Simulation summary

Cu₂Rb₃Ge₂Cl₁₃ (Cm)
functional: r²SCAN+rVV10
magnetic moment: 0.00 μ_B/atom